DFT results

| Crystal | Space group | Functional | Result |
|---|---|---|---|
| Fe$_{5}$AsTe$_{3}$ | P4mm | r2SCAN | unit cell volume 186.5 Å³; number of atoms in the cell 9; volume per atom 20.72 Å³ |
| MoGeC2 | P3m1 | MACE-MPA-0 (machine-learned potential) | unit cell volume 97.53 Å³; number of atoms in the cell 8; volume per atom 12.19 Å³ |
| In$_{2}$CaSe$_{4}$ | I422 | r²SCAN+rVV10 | unit cell volume (14 atoms) 382.3 Å³ |
| ZrHfSe$_{3}$Te | P3m1 | rev-vdW-DF2 | unit cell volume 159.1 Å³; number of atoms in the cell 6 |
| Na$_{2}$KBN$_{2}$ | I4/mmm | r2SCAN | unit cell volume 180.8 Å³; number of formula units Z 2 |
| silver bismuth selenide | R3m | MN15 | unit cell volume (hexagonal axes) 347.8 Å³; number of formula units Z 3 |
| In3AlP2Sb2 | Cm | PBEsol | unit cell volume 451.9 Å³; number of atoms in the cell 16 |
| Mg$_{3}$Sr$_{2}$O$_{5}$ | C2/m | r2SCAN | unit cell volume 248.4 Å³; number of formula units Z 2 |
| V$_{2}$ZrN$_{4}$ | Cmcm | HSE06 | unit cell volume 265.7 Å³; number of atoms in the cell 28; volume per atom 9.489 Å³ |
| ScTlS$_{2}$ | P6$_{3}$/mmc | PET-OMAD-S (machine-learned potential) | unit cell volume (Z = 2) 177.2 Å³; volume per atom 22.15 Å³ |
| In2V2O7 | C2/m | HSE06 | unit cell volume 291.7 Å³; number of formula units Z 2 |
| W$_{4}$NbTa$_{4}$ | I4/mmm | r2SCAN | unit cell volume 304.6 Å³; number of formula units Z 2 |